Formula & Space group & System & Theory & Remark & Magnetic moment per atom [μ_B/atom] \\
\hline
CaNpF6 & Fm-3m & - & DFT-r2SCAN & - & 0.38 \\
Ni2Au3Zn2Ga & P4/nmm, #129 & - & DFT-r2SCAN & - & 0.00 \\
Sr2MnAs2 & Ibam, #72 & - & r²SCAN+rVV10 & - & 0.00 \\
SmRh2Si2 & I4/mmm, #139 & - & DFT-r2SCAN & 4f moments left out & 0.00 \\
manganese(II) hexafluoroarsenate & P-1, #2 & - & r²SCAN+U+rVV10 & - & 0.00 \\
GeSbBr8 & C2, #5 & - & r²SCAN+rVV10 & - & 0.00 \\
NaMg4Ag5 & P4/mmm & - & DFT-r2SCAN & - & 0.00 \\
MoZrTi2O8 & P422, #89 & external pressure of 1.5 GPa & DFT-PBEsol & - & 0.17 \\
Ba24RhSn7O40 & I-4, #82 & - & DFT-r2SCAN & - & 0.04 \\
CoIrZnGe & F-43m, #216 & - & DFT-r2SCAN & - & 0.00 \\
LiSrCuF6 & P312, #149 & - & r²SCAN+D4 & - & 0.22 \\
ZnMnSnF6 & P-31c, #163 & - & r²SCAN+U & - & 0.56 \\
Y3Fe2B2N3 & I4/mmm, #139 & ferromagnetic order & DFT-r2SCAN & - & 0.30 \\
C15H13Cl2CoN5S & P-1 & - & r²SCAN+rVV10 & - & 0.00 \\
(C3AsN3BrF7)(C3AsN3F8)3 & P1 & - & HSE06+D3 & - & 0.00 \\
ordered Sr0.5Ca0.5O2 & C2, #5 & - & r²SCAN+rVV10 & - & 0.00 \\
L12 CrNi3 & - & - & DFT-PBEsol & - & 0.54 \\
Rb5Ti24Cl29 & C2/m, #12 & - & r²SCAN+rVV10 & - & 0.00 \\
AgHg2BSe4 & I-4, #82 & - & r²SCAN+rVV10 & - & 0.00 \\
Zr2OsCo & R-3m, #166 & (110) biaxial strain, ε = +3% & DFT-HSE06 & not the ground state & 0.00 \\
Sn4(C2O4)(PO4)2 & P21/c, #14 & - & DFT-r2SCAN & - & 0.00 \\
CdMnAu2 & Fm-3m, #225 & - & TM & - & 1.05 \\
GeIr2O5 & Cc, #9 & - & DFT-r2SCAN & - & 0.01 \\
YbCo5P3 & Pnma & - & DFT-r2SCAN & - & 0.30 \\
Au2AlP3S12 & P-42m, #111 & - & rev-vdW-DF2 & - & 0.00 \\
Y6Fe9Al5 & I4/mcm, #140 & - & DFT-r2SCAN & - & 0.93 \\
ZnInTe & Cm, #8 & - & r²SCAN+rVV10 & - & 0.00 \\
barium nickel tungstate & Fm-3m, #225 & - & LDA+U & - & 0.20 \\
Y(CO3)2 & I-42d, #122 & - & DFT-r2SCAN & - & 0.11 \\
NbZrTi2O8 & P422, #89 & - & DFT-HSE06 & - & 0.08 \\
ScHf4NbSi4 & P4/m, #83 & - & DFT-r2SCAN & - & 0.07 \\
Mg6Ag5Tl & P4/mmm, #123 & - & DFT-r2SCAN & - & 0.00 \\